NaLi<sub>4</sub>F<sub>5</sub> [I4/mmm] | r2SCAN | unit cell volume 180.2 Å³ | number of formula units Z 2 | volume per atom 9.010 Å³
NiAl<sub>4</sub> [R-3m] | MACE-MPA-0 (machine-learned potential) | unit cell volume (hexagonal axes) 223.1 Å³ | number of atoms in the cell 15
Cr<sub>3</sub>GeN [P-42<sub>1</sub>m] | r2SCAN | unit cell volume (10 atoms) 125.7 Å³
beta-Sn3N4 [P63/m] | PET-OMAD-S (machine-learned potential) | unit cell volume 232.3 Å³ | number of atoms in the cell 14
ordered RbMg<sub>0.5</sub>Hg<sub>0.5</sub>F<sub>3</sub> [Fm-3m] | PBEsol | unit cell volume (40 atoms) 629.6 Å³ | volume per atom 15.74 Å³
Sr<sub>2</sub>CaSnO [P4/mmm] | PBEsol | unit cell volume (Z = 1) 125.0 Å³
V2PdAg2N [P-3m1] | r2SCAN | unit cell volume 161.6 Å³ | number of formula units Z 2 | volume per atom 13.47 Å³
ZnGa<sub>2</sub>P<sub>4</sub> [P2<sub>1</sub>] | r2SCAN | unit cell volume (28 atoms) 563.6 Å³
Sr<sub>3</sub>Fe<sub>3</sub>N<sub>5</sub> [P-1] | r2SCAN | unit cell volume 325.4 Å³ | number of atoms in the cell 22
Sr3HfTi2O9 [Cmmm] | SevenNet-0 (machine-learned potential) | unit cell volume 387.9 Å³ | number of formula units Z 2
MoSnS<sub>4</sub> [Cmmm] | SevenNet-0 (machine-learned potential) (remark: doubtful: it relaxed to a cell whose proportions differ from the given one's by over 8%) | unit cell volume (12 atoms) 267.2 Å³ | volume per atom 22.27 Å³
Mg<sub>16</sub>Cd<sub>7</sub>Sb<sub>2</sub>Te<sub>23</sub> [P1] | HSEsol | unit cell volume 1608 Å³ | number of atoms in the cell 48
C<sub>6</sub>H<sub>6</sub>N<sub>2</sub>O<sub>2</sub>Te [P-1] | r2SCAN+D4+SOC | unit cell volume 392.2 Å³ | number of atoms in the cell 34
LuYOsMg [F-43m] | PET-OMat-S (machine-learned potential) | unit cell volume (16 atoms) 344.0 Å³
Ho<sub>2</sub>HfV<sub>2</sub>Ga<sub>6</sub> [Pmmn] | PBE | unit cell volume 403.7 Å³ | number of atoms in the cell 22
CdZn<sub>3</sub>S<sub>2</sub>Se<sub>2</sub> [Pmm2] | HSE06 | unit cell volume 182.7 Å³ | number of formula units Z 1 | volume per atom 22.83 Å³